Simulation summary

MgMn2GaO6 (P1), at 300 K | r²SCAN+U | phonon thermal conductivity (κ_ph) 11 W/m-K | κ_L (isotopically pure) 11 W/m-K | lattice thermal conductivity at a crystallite size of 100 nm 6.6 W/m-K | lattice component of thermal diffusivity 3.4 mm²/s | volumetric specific heat at constant volume 3.15 MJ/(m³ K) | mode-heat-capacity-weighted average anharmonic linewidth as a percentage of frequency 1.5
ZnGa3ON3 (P1), (100) surface | r²SCAN+rVV10 | surface energy σ 1.9 J/m2